{"formula": "triclinic Tl3CdSbO4", "sg": "P-1, no. 2", "xc": "r2SCAN+rVV10", "unit-cell volume [Å³]": 367.0, "number of formula units Z": 2}
{"formula": "cubic Sc3InN4", "sg": "P-43m, no. 215", "xc": "SevenNet-0 (machine-learned potential)", "unit-cell volume [Å³]": 119.4, "number of formula units Z": 1}
{"formula": "tetragonal Rb2PuO4", "sg": "I4/mmm, no. 139", "xc": "r2SCAN", "unit-cell volume [Å³]": 259.4, "number of atoms in the cell": 14}
{"formula": "monoclinic Cu2MgSiO4", "sg": "C2/m, no. 12", "xc": "vdW-DF", "unit-cell volume (Z = 2) [Å³]": 174.0}
{"formula": "tetragonal Ag2ScBSe4", "sg": "I-4, no. 82", "xc": "MACE-MPA-0 (machine-learned potential)", "unit-cell volume (Z = 2) [Å³]": 383.3}
{"formula": "tetragonal Sr5Mn5O13", "sg": "P4/m, no. 83", "xc": "r2SCAN+U", "unit-cell volume (23 atoms) [Å³]": 283.4}
{"formula": "rhombohedral Sn3Ge3N8", "sg": "R3, no. 146", "xc": "PET-OMAD-S (machine-learned potential)", "unit-cell volume (hexagonal axes) [Å³]": 549.2, "number of formula units Z": 3}
{"formula": "orthorhombic K2NaCdCl5", "sg": "Cmc2_1, no. 36", "xc": "r2SCAN+rVV10", "unit-cell volume [Å³]": 955.1, "number of atoms in the cell": 36}
{"formula": "triclinic Sn7GeW8O33", "sg": "P1, no. 1", "xc": "r2SCAN+U", "unit-cell volume (49 atoms) [Å³]": 651.7}
{"formula": "trigonal MgMn2Sb2", "sg": "P-3m1, no. 164", "xc": "r2SCAN", "unit-cell volume [Å³]": 120.7, "number of formula units Z": 1, "volume per atom [Å³]": 24.14}
{"formula": "Cu2TlAlS4", "sg": "I-4", "xc": "PBEsol", "unit-cell volume [Å³]": 317.3, "number of atoms in the cell": 16, "volume per atom [Å³]": 19.83}
{"formula": "monoclinic CoRhO4", "sg": "P2/m, no. 10", "xc": "r2SCAN", "unit-cell volume (Z = 1) [Å³]": 56.52, "volume per atom [Å³]": 9.420}